Calculated properties

Task: estimate the r2SCAN+rVV10 result for C30H20Co2N6O8 (P-1).
Answer: elastic tensor component C45 -3.2 GPa, elastic tensor component C46 -3.0 GPa and elastic tensor component C56 3.9 GPa